Calculated properties

We ran r2SCAN on Co2GeS4 (I-42m) (fixed Mn2GeS4 cell) (remark: doubtful: it relaxed to a cell whose proportions differ from the given one's by over 8%) and found that its largest atomic spin magnetic moment is 2.391 μB.
We ran r²SCAN+rVV10 on LaAmCl4 (C2/c) and found that its ΔE to next VB (same spin) is 0.01 eV.